| Crystal | Space group | System | Functional | Remark | Result |
|---|---|---|---|---|---|
| Hf3NbAl2C2 | P3m1 | - | r²SCAN | - | mean interband ε2 from 800 to 2500 nm 27 |
| rubidium lanthanum tungstate (RbLaW2O8) | C2/m | magnesium substitutional on lanthanum, optimal growth conditions for forming the defect | r2SCAN with HSE06 band edges | - | formation energy with Fermi level in mid gap 1.73 eV |
| ScTiCu4Sn2 | P4/mmm | - | r²SCAN | - | sizes of spin moments (with spin-orbit coupling, Ti) 0.64 μB |
| TiSi | Cmcm | (111) surface, ending in Si over Ti | r²SCAN | - | surface energy 1.59 J/m² |
| Ba4In2Te2Se5 | P4/mbm | potassium substitutional on barium, Wyck. 4e, frac. coords 0 0 0.29, defect's lowest-energy growth limit | r2SCAN+rVV10 with HSE06 band edges | further charges may be stable | formation energy with Fermi level at valence band top (charge 0) 0.78 eV; formation energy with Fermi level at valence band top (charge -1) 1.27 eV |
| Ni2FeV3(PO4)6 | P1 | - | r2SCAN+U | - | elastic constant (C11) 211 GPa; elastic constant (C12) 110 GPa; elastic constant (C13) 112 GPa; elastic constant (C22) 234 GPa; elastic constant (C23) 116 GPa; elastic constant (C33) 240 GPa |
| CaY2Ga2 | P4/mbm | - | r²SCAN | - | mean Bader charge (Ca) 1.19 e; mean Bader charge (Y) 1.41 e; mean Bader charge (Ga) -1.97 e |
| Ca2HgZnS4 | I-4 | - | harmonic phonons in HSE06 (as a correction to r2SCAN's) | - | mean phonon frequency by HSE06 181 cm⁻¹; zero-point energy by HSE06 33.7 meV per atom; lowest phonon among the waves that double the cell (negative if imaginary) by HSE06 30 cm⁻¹; top of the phonon spectrum by HSE06 334 cm⁻¹; root-mean-square displacement of Zn along one axis at 0 K by HSE06 0.05068 Å |
| Ti4AlBi2 | I4/mcm | - | r²SCAN | - | electrons per atom (filled shells, Ti 3d) 2.9; band centre from the Fermi level (filled shells, Ti 3d) -1.58 eV; electrons per atom (filled shells, Al 3p) 2.6; band centre from the Fermi level (filled shells, Al 3p) -2.89 eV; electrons per atom (filled shells, Bi 6s) 1.7; band centre from the Fermi level (filled shells, Bi 6s) -11.44 eV |
| LiPaSeS2 | P21/m | - | r2SCAN shifted to the HSE06 gap | - | refractive index at long wavelengths 2.95; electronic permittivity 8.68; refractive index at 589 nm 3.55; birefringence at long wavelengths 0.546; birefringence at 589 nm 0.899; onset of direct absorption at 1 per μm 1.37 eV |
| RhBO3 | R-3c | (10-14) surface, ending in O over RhBO | r²SCAN | - | outer atoms move out from slab middle (O) -0.03 Å |
| calcium triphosphide (CaP3) | C2/m | - | r²SCAN | - | bulk modulus 58 GPa |
| double perovskite Sr2NiTeO6 | C2/m | - | r2SCAN+U shifted to the HSE06 gap | - | onset of direct absorption at 1 per μm 4.37 eV; calculated onset above band gap 0.55 eV; onset of direct absorption at 10 per μm 4.77 eV; direct absorption at 589 nm 0.00 per μm; efficiency of an ideal solar cell 0.5 μm thick by direct absorption 0.0 % |
| Cu2HgGeTe3S | Cm | - | r2SCAN+rVV10 | - | sunlight absorbed by an opaque piece 64 %; daylight through a 10 nm film 46 %; width of hyperbolic range 0.00 eV; mean interband ε2 from 800 to 2500 nm 7.2 |
| Zr3B2P8O24F10 | P-1 | - | r2SCAN+rVV10 | - | magnetic moment 0.00 μB per atom |
| Zr6ZnO | P-1 | (1-12) facet | r²SCAN | - | surface energy 1.61 J/m² |